Formula, Symmetry, Functional, Convex hull distance ΔE_hull [meV per atom], E_coh [eV atom⁻¹], Electronic density of states at the Fermi level N(EF) [per eV per atom], γ_bare [mJ/(mol K²)], D_calc [g/cm^3], Spin-orbit-corrected formation energy per atom [eV atom⁻¹]
Pd2Sn3Sr, "C2/m, monoclinic", DFT (r2SCAN), 57, 3.89, 0.33, 4.68, 7.72, -0.590